[DFT (r2SCAN)] MgZnSn2O6 (R3): unit cell volume (hexagonal axes) = 340.4 Å³, number of formula units Z = 3
[DFT (r2SCAN)] Fe3Mo2S3 (Imm2): unit cell volume (Z = 2) = 233.4 Å³, volume per atom = 14.59 Å³
[DFT (PBEsol)] SnTe (Pnma): unit cell volume (8 atoms) = 241.2 Å³, volume per atom = 30.16 Å³
[DFT (PBEsol)] AgMo7 (Im-3m): unit cell volume (16 atoms) = 247.1 Å³
[hybrid DFT (HSE06)] TiV2C2 (R-3m): unit cell volume (hexagonal axes) = 154.8 Å³, number of formula units Z = 3, volume per atom = 10.32 Å³
[DFT (PBEsol)] TbCo2Si2 (I4/mmm): unit cell volume = 141.1 Å³, number of formula units Z = 2
[DFT (PBEsol)] α-Na2MgPb: unit cell volume (Z = 2) = 226.4 Å³, volume per atom = 28.30 Å³
[DFT (r2SCAN)] Cs2OsH7 (C2/c): unit cell volume = 694.4 Å³, number of atoms in the cell = 40
[r2SCAN+D4] Si2Te3S (Cm): unit cell volume = 402.1 Å³, number of formula units Z = 2, volume per atom = 33.51 Å³
[r2SCAN+rVV10] BiOAt (P4/nmm): unit cell volume = 154.3 Å³, number of formula units Z = 2
[vdW-DF3-opt1] rhombohedral graphite (C) (R-3m): unit cell volume (hexagonal axes) = 52.07 Å³, number of atoms in the cell = 6, volume per atom = 8.679 Å³
[DFT (LDA)] P (R-3m): unit cell volume (hexagonal axes, 24 atoms) = 524.9 Å³
[DFT (PBEsol)] Cs4Se2TeS3 (P1): unit cell volume = 355.5 Å³, number of formula units Z = 1
[rev-vdW-DF2] Sn5SeTe4 (I4/mmm): unit cell volume = 651.0 Å³, number of formula units Z = 2
[r2SCAN+rVV10] CaMg8Cu4 (I4/mmm): unit cell volume = 481.5 Å³, number of atoms in the cell = 26
[r2SCAN+rVV10] Sr2YTe3 (C2/m): unit cell volume (Z = 4) = 806.9 Å³, volume per atom = 33.62 Å³
[r2SCAN+rVV10] Cr6SnSi (Pm-3): unit cell volume = 98.71 Å³, number of formula units Z = 1
[r2SCAN+rVV10] Sb2Te2Se (P-3m1): unit cell volume (5 atoms) = 157.5 Å³
[optB88-vdW] Rb2IBr (P4/mmm): unit cell volume = 182.0 Å³, number of formula units Z = 1
[MACE-MPA-0 (machine-learned potential)] Al2Cu (Immm): unit cell volume (6 atoms) = 87.47 Å³
[hybrid DFT (HSE06)] In2Ni2BiSb (P-4m2): unit cell volume = 124.3 Å³, number of atoms in the cell = 6, volume per atom = 20.71 Å³
[DFT (PBEsol)] HfNbTi2N4 (I4/mmm): unit cell volume = 163.4 Å³, number of formula units Z = 2, volume per atom = 10.21 Å³
[PBE+U] Cs2VW3O12 (Cm): unit cell volume = 563.4 Å³, number of formula units Z = 2, volume per atom = 15.65 Å³
[PET-OMat-S (machine-learned potential)] Ba3ZrTi2O9 (P4mm): unit cell volume (Z = 1) = 209.6 Å³
[DFT (r2SCAN)] Ca2ZnN (Cmcm): unit cell volume = 325.0 Å³, number of atoms in the cell = 16, volume per atom = 20.31 Å³
[DFT (LDA)] NaNbO3 (R3m): unit cell volume (hexagonal axes) = 180.7 Å³, number of formula units Z = 3, volume per atom = 12.05 Å³
[DFT (LDA)] Ti4C3N (Pm-3m): unit cell volume (8 atoms) = 76.14 Å³
[PET-OMat-S (machine-learned potential)] FeCoPd4Si10 (C2/m): unit cell volume = 429.3 Å³, number of atoms in the cell = 32
[hybrid DFT (HSE06)] Ca2N2Cl (C2/c): unit cell volume = 341.3 Å³, number of atoms in the cell = 20
[PET-OMat-S (machine-learned potential)] Zn4S3Se (P3m1): unit cell volume = 336.5 Å³, number of formula units Z = 2
[DFT (PBEsol)] ScInAl2O6 (R3): unit cell volume (hexagonal axes, Z = 3) = 312.1 Å³, volume per atom = 10.40 Å³
[r2SCAN+U] KVO3 (Pbcm): unit cell volume (Z = 4) = 313.4 Å³, volume per atom = 15.67 Å³